{"formula": "GaB4N3P2", "sg": "Imm2", "xc": "vdW-DF-cx", "unit cell volume [Å³]": 188.9, "number of formula units Z": 2}
{"formula": "Li2HgSiS2Se2", "sg": "Fmm2", "xc": "DFT (PBEsol)", "unit cell volume [Å³]": 700.2, "number of formula units Z": 4, "volume per atom [Å³]": 21.88}
{"formula": "Mg4CuAg", "sg": "P4/mmm", "xc": "r2SCAN meta-GGA", "unit cell volume (6 atoms) [Å³]": 110.4}
{"formula": "Ba", "sg": "Im-3m", "xc": "revTPSS", "unit cell volume (2 atoms) [Å³]": 123.3}
{"formula": "V4GaSnC2", "sg": "P-6m2", "xc": "r2SCAN meta-GGA", "unit cell volume [Å³]": 100.4, "number of formula units Z": 1}
{"formula": "h-TiAl2", "xc": "SevenNet-0 (machine-learned potential)", "unit cell volume (12 atoms) [Å³]": 191.9}
{"formula": "ZrTiVSi3", "sg": "Amm2", "xc": "r2SCAN meta-GGA", "unit cell volume [Å³]": 186.1, "number of formula units Z": 2, "volume per atom [Å³]": 15.51}
{"formula": "R-phase BiFeO3", "xc": "DFT (PBEsol)", "unit cell volume (hexagonal axes, Z = 6) [Å³]": 363.6}
{"formula": "CdBe4S3Se2", "sg": "R3m", "xc": "r2SCAN meta-GGA", "unit cell volume (hexagonal axes) [Å³]": 525.0, "number of formula units Z": 3}
{"formula": "NaBaAs", "sg": "P4/nmm", "xc": "PET-OMat-S (machine-learned potential)", "unit cell volume (Z = 2) [Å³]": 186.2, "volume per atom [Å³]": 31.03}
{"formula": "PtCo3Al4", "sg": "P4/mmm", "xc": "PET-OMat-S (machine-learned potential)", "unit cell volume [Å³]": 99.09, "number of formula units Z": 1, "volume per atom [Å³]": 12.39}
{"formula": "GaAl2As3", "sg": "I-4m2", "xc": "optPBE-vdW", "unit cell volume (Z = 2) [Å³]": 286.1}
{"formula": "BaCu4As3", "sg": "P4/mmm", "xc": "r2SCAN meta-GGA", "unit cell volume (Z = 1) [Å³]": 150.8}
{"formula": "Mg2PdZn", "sg": "P4/mmm", "xc": "revTPSS", "unit cell volume [Å³]": 65.22, "number of atoms in the cell": 4}
{"formula": "RbRhTe2", "sg": "P-3m1", "xc": "r2SCAN meta-GGA", "unit cell volume (Z = 1) [Å³]": 118.8, "volume per atom [Å³]": 29.70}
{"formula": "HfSnS2Se2", "sg": "Cm", "xc": "r²SCAN+D3(BJ)", "unit cell volume [Å³]": 294.8, "number of formula units Z": 2}
{"formula": "Ba2Mg3In", "sg": "R-3m", "xc": "r²SCAN+SOC", "unit cell volume (hexagonal axes, Z = 3) [Å³]": 588.4}
{"formula": "LiCuBr2", "sg": "P-4m2", "xc": "PBE+D4", "unit cell volume (4 atoms) [Å³]": 88.67}
{"formula": "PbO2", "sg": "Pnma", "xc": "r2SCAN meta-GGA", "unit cell volume [Å³]": 160.0, "number of formula units Z": 4, "volume per atom [Å³]": 13.33}
{"formula": "PbS", "sg": "Pnma", "xc": "r²SCAN+rVV10", "unit cell volume [Å³]": 209.6, "number of atoms in the cell": 8}
{"formula": "Ba2Y3Ge4", "sg": "Pnma", "xc": "r2SCAN meta-GGA", "unit cell volume (36 atoms) [Å³]": 1009, "volume per atom [Å³]": 28.03}
{"formula": "YNi3", "sg": "R-3m", "xc": "r2SCAN meta-GGA", "unit cell volume (hexagonal axes, 36 atoms) [Å³]": 508.3, "volume per atom [Å³]": 14.12}
{"formula": "Mg5PrLu2", "sg": "I4/mmm", "xc": "DFT (PBEsol)", "unit cell volume [Å³]": 400.0, "number of atoms in the cell": 16}
{"formula": "VSSe", "sg": "Cm", "xc": "rev-vdW-DF2", "unit cell volume [Å³]": 220.4, "number of formula units Z": 4}